Calculated properties

Calculations on Br8Cs2Sr3 [#12] with r2SCAN+rVV10 yield a unit cell volume of 1153 Å³, a number of atoms in the cell of 26 and a volume per atom of 44.34 Å³.

Calculations on Au2YZn9 [#141] with DFT (r2SCAN) yield a unit-cell volume of 768.0 Å³, a number of formula units Z of 4 and a volume per atom of 16.00 Å³.